Calculated properties

PBEsol predicts that Fe2CoPd3Ni2 (space group R3m) (at p = 3 GPa) has a cell volume per atom of 12.3 Å^3/atom.
r²SCAN gives MnCr2Se4 (space group Fd-3m) a CBM effective mass of 0.60 m_0.
r²SCAN predicts that Li2CaPaSe4 (space group I-4m2) has a main component V_zz of the EFG tensor at Ca of 0.64 ×10²¹ V/m², a Ca-site field-gradient asymmetry parameter of 0.00, a magnitude of the Ca quadrupole coupling constant of 0.633 MHz and a highest Ca NQR frequency of 0.136 MHz.
r2SCAN+rVV10 gives the tetragonal Hf3Te2(001)/tetragonal NbPd3(001) interface an interfacial work of separation of 1.43 J m⁻², a shortest nearest-neighbor distance across the interface of 2.54 Å and a Φ(Hf3Te2) − Φ(NbPd3) of -0.744 eV.
dielectric-dependent PBE0 gives an amorphous Hf0.9Y0.1O1.95/WS2 monolayer gate stack (remark: a learned potential made the glass; this method failed its lab check) a computed insulator bandgap E_g of 6.169 eV.
LDA gives Br replacing S (site 1 of 2) in Zn3S2Te (space group Cc) (1 out of 12) a computed max. energy gap near E_F of 1.241 eV and a computed energy of the lowest unoccupied state relative to the highest occupied state of 0.000 eV.
r²SCAN gives FeNiAs (space group P4/nmm) an average Bader volume of Fe of 10.3 Å³, an average Bader volume of Ni of 11.5 Å³ and an average Bader volume of As of 16.9 Å³.
PET-MAD-S 1.6 (machine-learned potential) predicts that MgHfZrPd (space group P4mm) has a Voigt–Reuss–Hill shear modulus of 41.01 GPa, an E_Hill of 105.4 GPa, a C11 of 135.6 GPa, a C12 of 49.19 GPa, a C13 of 68.15 GPa and a C33 of 95.40 GPa.
r2SCAN+SOC gives InAl4SbAs4 (space group Imm2) a cell volume per atom of 25.2 Å^3/atom.
r²SCAN predicts that MnNiAu (space group Cmcm) has an elastic stiffness constant C11 of 197 GPa, an elastic stiffness constant C12 of 120 GPa, an elastic stiffness constant C13 of 120 GPa, an elastic stiffness constant C22 of 197 GPa, an elastic stiffness constant C23 of 118 GPa and an elastic stiffness constant C33 of 213 GPa.
r2SCAN + SOC gives CsSb2Br7 (space group P-1) a spin-splitting energy ΔE (VB) of 0.00 meV, a valence-band spin-splitting strength α_v of 0.00 eV Å, a conduction-electron spin splitting of 0.00 meV and a k-linear conduction-band spin-splitting coefficient of 0.00 eV Å.
r²SCAN predicts that La2NiGa6 (space group Fm-3m) has a main component V_zz of the EFG tensor at La of 0.00 ×10²¹ V/m², a main component V_zz of the EFG tensor at Ni of 0.00 ×10²¹ V/m², a main component V_zz of the EFG tensor at Ga of 0.44 ×10²¹ V/m², a Ga-site field-gradient asymmetry parameter of 0.00, a magnitude of the Ga quadrupole coupling constant of 1.82 MHz and a highest Ga NQR frequency of 0.912 MHz.